First-principles data

Formula	Space group	Method	Result
tetragonal Hf₃NbO₈	I4̄2m, no. 121	DFT (PBE)	conventional cell volume (24 atoms) 271.7 Å³
CsK2ScF6	P21/c	r2SCAN meta-GGA	conventional cell volume 383.4 Å³; number of formula units Z 2
tetragonal PaOF₃	P4₁22, no. 91	r2SCAN meta-GGA	conventional cell volume 298.8 Å³; number of formula units Z 4
tetragonal Bi₂AsN	P4/mmm, no. 123	HISS	conventional cell volume (Z = 1) 86.12 Å³
tetragonal Lu₂IrIn	P4/mmm, no. 123	r2SCAN+rVV10	conventional cell volume (4 atoms) 86.04 Å³
hexagonal CsCrBr₃	P6₃/mmc, no. 194	r2SCAN+rVV10	conventional cell volume 602.2 Å³; number of formula units Z 4; volume per atom 30.11 Å³
ZrTiMn2Ge2	Pmc21	r2SCAN meta-GGA	conventional cell volume 193.8 Å³; number of formula units Z 2
AlGaS3	R3m	r2SCAN+rVV10	conventional cell volume (hexagonal axes, 15 atoms) 279.0 Å³